First-principles data

Nd2(CN2)S2 [C2/m, monoclinic]; r²SCAN; volume: 19.2 Å³/atom